Calculated properties

compound & symmetry & case & theory & remark & result \\
\hline
TaMo2N3 & P-62m & - & DFT (PBEsol) & - & elastic constant C33 797.6 GPa; elastic constant C44 137.9 GPa; polarization-averaged intraband plasma energy 5.481 eV; unscreened plasma energy in the basal plane 5.381 eV; intraband plasma energy for polarisation parallel to the c axis 5.676 eV; product of resistivity and electron mean free path, averaged over directions 8.157 10⁻¹⁶ Ω m² \\
Au4Ho & Pmm2 & - & DFT (PBE) & - & E_form -0.58 eV per atom \\
CsNaH2 & I-42d & - & r2SCAN meta-GGA & - & calculated smallest direct gap 3.91 eV \\
AlZnMgLi & F-43m & - & DFT (PBEsol) & - & atomic volume 16.8 Å³/atom \\
NiMn2VO6 & P1 & - & r²SCAN+rVV10 & - & calculated density 5.43 g/cm3; formation energy ΔEcp relative to the most competing phases 17 meV/atom; cohesive energy per atom 5.50 eV per atom \\
SiGeO4 & Cmmm & - & DFT (PBEsol) & - & lowest optical-branch frequency at the BZ center (negative for an imaginary mode) 181.6 cm^-1; mean high-frequency relative permittivity 3.886; direction-averaged n(0) 1.971 \\
ReTi2Na3O9 & P21/c & without spin polarization & r2SCAN meta-GGA & - & atomic volume 10.9 Å³/atom \\
moncheite (platinum ditelluride) & - & - & r²SCAN+rVV10 & - & maximum directional plasma frequency ωp,max 4.14 eV; mean plasma frequency ωp,∥ parallel to the layers 4.14 eV \\
CrVS4 & P2221 & superlattice with 2/2 periodicity & DFT (PBE) & - & maximum local spin moment 2.272 μ_B \\
Na2PuF6 & P-3 & - & r2SCAN meta-GGA & the magnetic order is undecided & magnetic moment 0.44 μB/atom \\
Ba4SeS3 & Pm-3m & - & PET-OMAD-S (machine-learned potential) & - & Voigt–Reuss–Hill shear modulus 23.41 GPa; Young's modulus E in the Hill approximation 59.58 GPa; highest zone-center phonon frequency of the computed cell 155.8 cm^-1; BaS–BaSe mixing energy (Fm-3m endmembers as reference) 8.893 meV/atom; polycrystalline Poisson's ratio ν (Hill average) 0.273; longitudinal sound velocity vl (polycrystalline) 4.040 km s⁻¹ \\
L12 Au3Ag & Pm-3m & - & DFT (PBEsol) & - & E_form -0.05 eV per atom \\
magnesium oxide & - & +1.5% shear, axes [110] and [001] & PBE+D4 & - & strain-induced change in total energy 1.013 meV/atom; tangential stress 2.253 GPa \\
yttrium monochloride & R-3m & 2D sheet, 1-layer & PBE+D3(BJ) & - & cleavage energy Ecl 0.24 J m-2 \\
InNiNaF6 & P312 & - & r²SCAN+U, Reuss's bound at 300 K & - & bulk modulus at room temperature (Reuss average, r2SCAN+U) 32.6 GPa \\
PbSn2 & Fm-3m & on the lattice of PtSn2 & SCAN & doubtful & electronic density of states near the Fermi level (within about 0.2 eV) 0.378 states/eV per atom \\
LaB3O6 & C2/c & - & r2SCAN meta-GGA & - & E_form -2.98 eV per atom \\
UScO4 & C2/c & - & r2SCAN meta-GGA & - & largest atomic magnetic moment 0.89 μ_B; magnetization 0.16 T; E(lowest non-FM order) − E(FM) 2.2 meV per magnetic atom \\
SrLi2SiS4 & I-42m & - & r2SCAN meta-GGA & - & atomic volume 20.5 Å³/atom \\
Li5Cu2O7(O2)3 & P1 & - & DFT (PBE) & - & calculated density 2.81 g/cm3; formation energy ΔEcp relative to the most competing phases 76 meV/atom; cohesive energy per atom 3.60 eV per atom; DOS(EF) 0.35 per eV per atom \\
U2Ta & P6/mmm & - & r2SCAN meta-GGA & - & calculated density 19.00 g/cm3; formation energy ΔEcp relative to the most competing phases 1 meV/atom; cohesive energy per atom 6.29 eV per atom; DOS(EF) 1.34 per eV per atom \\
NiAs-type CuSn & - & - & r2SCAN meta-GGA & without LO-TO splitting & maximum zone-center phonon frequency (no LO-TO splitting) 231 cm^-1 \\
WAlO4 & C2/m & temperature: 300 & Boltzmann equation in PET-MAD, on a structure that the potential relaxed and DFT didn't & - & directionally averaged lattice contribution to the thermal conductivity at room temperature (MLFF + BTE) 30.32 W/m·K; lattice thermal conductivity along the most conductive direction at room temperature from the Boltzmann transport equation with a machine-learned potential 40.69 W/m·K; MLIP-BTE phonon thermal conductivity at room temperature, minimised over all directions 18.34 W/m·K; anisotropy factor κ_lat(max)/κ_lat(min) at room temperature from the BTE with MLIP force constants 2.22; isotropic average of κl at room temperature in the absence of isotopic disorder (MLFF-based Boltzmann transport calculation) 30.62 W/m·K; mean relative phonon linewidth at room temperature (BTE, machine-learning potential) 0.9 % \\
calcium monophosphide & P-62m & - & r²SCAN, averaged at 300 K & - & mean hole effective mass mh* 0.54 m_e \\